Formula & Space group & Case & Functional & Result \\
\hline
CHfNV & I-4m2 & using the TiHfCN cell parameters & r2SCAN meta-GGA & mean distance to the nearest neighbour 2.159 Å; mean distance from the V site to its 6 nearest neighbours 2.231 Å \\
Cu2ZnSnSSe3 & P1 & -1.5% uniaxial strain along [001], other dimensions held & r2SCAN meta-GGA & mean distance to the nearest neighbour 2.351 Å; shortest distance from Zn to its first shell of neighbours 2.339 Å; longest distance from Zn to its first shell of neighbours 2.458 Å \\